Calculated properties

When Ta$_2$PbRb$_2$O$_7$ (space group Fmm2) is calculated with r2SCAN, the volume of the unit cell is 732.0 Å³ and the number of atoms in the cell is 48.
When CuH$_4$CoO$_4$ (space group P$\bar{1}$) is calculated with rVV10, the unit cell volume is 82.89 Å³ and the number of atoms in the cell is 10.
We ran PET-OMAD-S (machine-learned potential) on WS$_3$ (space group P4/nmm) and found that its unit cell volume (8 atoms) is 227.7 Å³.
We ran r2SCAN on HgLi$_4$ (space group I4/m) and found that its conventional cell volume is 176.7 Å³ and its number of formula units Z is 2.
When Zr4NiGa (space group P4/mcc) is calculated with PBEsol, the cell volume V (12 atoms) is 225.2 Å³.
When Rb$_3$BP$_2$ (space group C2/c) is calculated with r2SCAN+rVV10, the cell volume (24 atoms) is 763.0 Å³.
We ran r2SCAN on Bi2ThO4S (space group P2/m) and found that its unit cell volume (Z = 1) is 137.4 Å³.
We ran HSE06 on Ru and found that its unit cell volume (2 atoms) is 26.38 Å³.
When antiperovskite Sc3InN (space group Pm-3m) is calculated with PET-OMat-S (machine-learned potential), the unit cell volume is 89.47 Å³ and the number of formula units Z is 1.
When Si16O31 (space group P312) is calculated with r2SCAN+rVV10, the unit-cell volume (47 atoms) is 723.3 Å³.
We ran PBE0 on W$_2$Sc$_5$O$_{12}$ (space group C2/m) and found that its unit cell volume (38 atoms) is 435.1 Å³.
We ran BLYP on Cd$_2$ZnMg$_3$O$_6$ (space group Pm) and found that its cell volume (12 atoms) is 168.9 Å³.